| crystal | space group | functional | result |
|---|---|---|---|
| HfIr2Sc2 | No. 164 | r2SCAN | ε2 at 3 eV excluding the intraband (Drude) term 11; ε2 at 5 eV excluding the intraband (Drude) term 15 |
| Ga2Ge3La3 | No. 63 | r2SCAN | ε2 at 0.5 eV excluding the intraband (Drude) term 36; ε2 at 0.75 eV excluding the intraband (Drude) term 32; ε2 at 1 eV excluding the intraband (Drude) term 25; ε2 at 1.25 eV excluding the intraband (Drude) term 24; ε2 at 1.5 eV excluding the intraband (Drude) term 21; ε2 at 2 eV excluding the intraband (Drude) term 19 |